AgTaO3 (R3c) / HSE06 hybrid DFT / volume of the unit cell (hexagonal axes, 30 atoms): 364.8 Å³ / volume per atom: 12.16 Å³
LuPdAu3 (Cm) / DFT (PBEsol) / cell volume: 175.5 Å³ / number of formula units Z: 2
K4NaGaV4O14 (P-4) / r²SCAN+U / volume of the conventional unit cell (24 atoms): 412.6 Å³
β-SbO2 / r²SCAN+SOC / volume of the conventional unit cell (24 atoms): 309.1 Å³
SnGe3 (R3m) / PET-OMAD-S (machine-learned potential) / conventional cell volume (hexagonal axes, 24 atoms): 616.0 Å³
orthorhombic LiGaS2 / DFT (PBE) / unit-cell volume (Z = 4): 329.1 Å³
CsKCu2C4 (P4/mmm) / DFT (PBEsol) / volume of the conventional unit cell: 404.9 Å³ / number of formula units Z: 2
CsCaHfNbO6 (F-43m) / DFT (PBEsol) / cell volume: 545.7 Å³ / number of atoms in the cell: 40
Sc2GeO5 (C2/c) / rigid-ion Morse (force field) / cell volume: 1218 Å³ / number of atoms in the cell: 96
Hf4BN (Cmmm) / r2SCAN meta-GGA / unit cell volume: 198.4 Å³ / number of atoms in the cell: 12 / volume per atom: 16.54 Å³
Pt3Au (Cmmm) / TM / unit-cell volume: 124.2 Å³ / number of formula units Z: 2
Zr2Mn17 (Cm) / r2SCAN meta-GGA / unit-cell volume: 584.8 Å³ / number of atoms in the cell: 38
Sc3Co6AlIn2 (C2/m) / PET-OMat-S (machine-learned potential) / cell volume: 347.0 Å³ / number of atoms in the cell: 24
HfFe2 (Fd-3m) / r2SCAN meta-GGA / conventional cell volume (24 atoms): 345.5 Å³ / volume per atom: 14.39 Å³
MgSnF6 (R-3) / HSE06 hybrid DFT / cell volume V (hexagonal axes): 348.6 Å³ / number of atoms in the cell: 24
C8H6N2S6 (P2_1/c) / r²SCAN+D3(BJ) / volume of the unit cell: 589.5 Å³ / number of atoms in the cell: 44 / volume per atom: 13.40 Å³
Y2ScGaN4 (P2/m) / DFT (PBEsol) / unit cell volume: 99.11 Å³ / number of formula units Z: 1
In2HfF6 (P-3m1) / r2SCAN meta-GGA / unit cell volume (9 atoms): 190.2 Å³ / volume per atom: 21.13 Å³
Zr3Sn (Fm-3m) / PET-OMat-S (machine-learned potential) / cell volume: 355.5 Å³ / number of formula units Z: 4 / volume per atom: 22.22 Å³
Ca2BeN2 (I4/mmm) / r2SCAN meta-GGA / conventional cell volume: 144.5 Å³ / number of formula units Z: 2
Ba2H2BrI (P4mm) / HSEsol / unit cell volume: 157.6 Å³ / number of atoms in the cell: 6
Li3PSSe3 (Cm) / PET-OMAD-S (machine-learned potential) / unit cell volume (Z = 2): 344.4 Å³
Sn3Ge4C (P3m1) / GFN1-xTB (tight binding) / unit-cell volume: 187.1 Å³ / number of formula units Z: 1 / volume per atom: 23.38 Å³
CsGaS2-mC16 / PET-OMat-S (machine-learned potential) / conventional cell volume: 530.1 Å³ / number of formula units Z: 4